First-principles data

| formula | space group | functional | unit-cell volume [Å³] | number of atoms in the cell |
|---|---|---|---|---|
| DyMoB4 | Pbam | r²SCAN | 253.0 | 24 |